First-principles data

Formula	Symmetry	Method	Energy of formation [eV per atom]
Ta6InSn	Pm-3, #200	r2SCAN	0.00